First-principles data

[DFT (r2SCAN)] Y12Co6In in Im-3: T_Curie = 235 K, mean-field transition temperature T_MF = 409 K, Θ_CW = 409 K
[r2SCAN with HSE06 band edges] SrGeTeO6 in P312, fluorine substituting for oxygen (F_O): unpaired-spin count for q = +1 = 0.00, unpaired-spin count for q = 0 = 1, unpaired-spin count for q = -1 = 0.00
[DFT (r2SCAN)] La5Ru3Ga2 in I213, (310) facet: surface energy per unit area = 1.05 J/m2
[r2SCAN+rVV10] C18H10Cd2N4O12 in C2/m: formation energy from the elements = -0.50 eV per atom